Simulation summary

compound	space group	functional	conduction-band density-of-states effective mass [m_e]	electron effective density of states (Nc) at room temperature [per cm³]	E(next same-spin CB) − E(lowest CB) [eV]	effective hole mass [m_e]	valence band DOS mass [m_e]	valence-band effective DOS at room temperature [per cm³]
K$_2$Cr$_2$SiSe$_6$	C2/m	r2SCAN+rVV10	4.4	2.3e+20	0.02	0.95	2.1	7.4e+19
Ba2CoSi2O7	C2/c	r2SCAN+U	9.0	6.8e+20	0.01	37	20	2.3e+21